Compound  Symmetry  Theory  Result
MgZn2N2  P-3m1  r2SCAN meta-GGA  volume of the conventional unit cell 54.30 Å³; number of atoms in the cell 5
LuYO2Cl2  No. 59  r2SCAN meta-GGA  volume of the conventional unit cell (Z = 2) 231.2 Å³
Pb2TeS  No. 166  GGA-PBE  volume of the conventional unit cell (hexagonal axes) 370.1 Å³; number of formula units Z 3
LuTi2Ga4  No. 139  r2SCAN meta-GGA  volume of the conventional unit cell (Z = 2) 240.0 Å³
PbSi3Ge8  No. 1  PET-OMat-S (machine-learned potential)  volume of the conventional unit cell 289.9 Å³; number of formula units Z 1
YCuS2  No. 10  GGA-PBEsol  volume of the conventional unit cell 157.1 Å³; number of formula units Z 2
Al2B3P4As  No. 160  PET-MAD-S 1.6 (machine-learned potential)  volume of the conventional unit cell (hexagonal axes) 461.9 Å³; number of formula units Z 3; volume per atom 15.40 Å³
GaAlP2  No. 156  r2SCAN meta-GGA  volume of the conventional unit cell 82.36 Å³; number of formula units Z 1; volume per atom 20.59 Å³